Computed values

## SrLa2F8 (Cm)
r²SCAN results
remark: signs depend on the cell's orientation
second-harmonic generation coefficient d33: 0.14 pm/V
second-harmonic generation coefficient d13: -0.09 pm/V
second-harmonic generation coefficient d32: 0.08 pm/V
second-harmonic generation coefficient d31: -0.03 pm/V
second-harmonic generation coefficient d11: 0.03 pm/V
second-harmonic generation coefficient d12: -0.01 pm/V

## Sr3Al3Ge2SbO14 (P321)
r²SCAN results
remark: signs depend on the cell's orientation
second-harmonic generation coefficient d11: -1.14 pm/V